DFT results

ZnSnVF6 [P-31c] | r²SCAN+U | mean spins with what they induce (V) 3 μB
Ga2Al4O8(O2) [Pnnm], holes | r²SCAN+SOC (remark: The holes are so heavy that they may hop rather than move in bands, which the calculation assumes) | Seebeck coefficient at 300 K (doping 1e+18 per cm³) 716 μV/K | Seebeck coefficient at 300 K (doping 1e+19 per cm³) 518 μV/K | Seebeck coefficient at 300 K (doping 1e+20 per cm³) 323 μV/K | Seebeck coefficient at 300 K (doping 1e+21 per cm³) 145 μV/K
Er3Au3Sb4 [I-43d], (110) surface | r²SCAN+rVV10 | surface energy 1.19 J/m²
K2Se2O7 [C2/c] | DFT (r2SCAN) | mean Bader basin volume (K) 19.6 Å³ | mean Bader basin volume (Se) 8.8 Å³ | mean Bader basin volume (O) 17.6 Å³